Simulation summary

H in an interstitial position next to La at the Ca position in fluorite CaF2 was studied in hybrid DFT (HSE06) (remark: La_Ca–H_i(+2) is lower with its parts further apart), where its net spin moment (charge +2) equals 0 μB. Within hybrid DFT (HSE06), an O interstitial in monoclinic O2Zr (P2_1/c) is found to have a net spin moment (charge +2) of 0 μB, a net spin moment (charge 0) of 0 μB and a net spin moment (charge -2) of 0 μB. Within hybrid DFT (HSE06), Se at the As position next to Mg at the Ga position in ZB AsGa is found to have a net spin moment (charge 0) of 0 μB. Within hybrid DFT (HSE06), a C interstitial next to Cl at the C position in 4H-CSi (remark: Cl_C–C_i(-1) has rearranged away from the named sites) is found to have a net spin moment (charge -1) of 0 μB. A missing Ti atom next to F at the O position in rutile O2Ti was studied in hybrid DFT (HSE06) (remark: sensitive to the host's soft mode; the host may rearrange around F_O–v_Ti(+1); F_O–v_Ti can rearrange into a lower defect), where its net spin moment (charge +1) equals 2 μB. Within hybrid DFT (HSE06), F at the O position next to Al at the Ge position in rutile GeO2 is found to have a net spin moment (charge 0) of 0 μB. Mn in an interstitial position in diamond cubic Si (Fd-3m) was studied in hybrid DFT (HSE06), where its net spin moment (charge +2) equals 5 μB, its net spin moment (charge +1) equals 4 μB and its net spin moment (charge 0) equals 3 μB.